Simulation summary

At the HSE06 level, cubic LiCH3 (I-43m) shows a theoretical band gap Eg of 4.7 eV. According to r2SCAN, tetragonal Eu2Pd4CuAu (P4/mmm) has a density ρ of 11.42 g/cm3, an energy above the convex hull of competing phases of 104 meV/atom, a cohesive energy (E_coh) of 4.03 eV per atom and an electronic density of states at the Fermi level N(EF) of 1.21 per eV per atom. At the PBEsol level, antifluorite K2Se (Fm-3m) (P = 3 GPa) shows a lattice constant a of 7.284 angstrom, a density ρ of 2.701 g/cm3, a mean nearest-neighbor separation of 3.154 angstrom, a distance from potassium to the closest atom in its first coordination shell of 3.154 angstrom, a largest K–ligand distance in the first coordination shell of 3.154 angstrom and a relative volume change of -12.03 %. Experimentally, K2Se (antifluorite, Fm-3m) at ambient pressure has a = 7.676 Å. Experimentally, K2Se (cubic, Fm-3m) at ambient pressure has a density of 2.29 g/cm³ (298 K). According to PBEsol with the coupling to phonons, RaBaPt (R3m) has a linear specific heat coefficient of 3.09 mJ/(mol K²). According to r2SCAN+rVV10, LiBaBr3 (Ama2) has a lowest optical phonon frequency at Γ of 50 cm^-1, a maximum phonon frequency ω_max at Γ (with NAC) of 318 cm^-1 and an average polar-mode frequency ⟨ω⟩ of 105 cm^-1. At the PBE level, cubic ordered In0.75Ga0.25P (P-43m) shows a Hill-averaged shear modulus GH of 34.89 GPa, a polycrystalline Young's modulus (Hill) of 88.36 GPa, a stiffness matrix element C11 of 94.30 GPa, a stiffness matrix element C12 of 47.41 GPa and a stiffness matrix element C44 of 45.54 GPa. At the HSE06 level, monoclinic Cs2CaSn4 (C2/c) shows a theoretical minimum direct energy gap of 1.44 eV. According to PBE+U, tetragonal SrGd2FeS5 (I4/mcm) has a net magnetic moment μ of 2.0 μB per atom.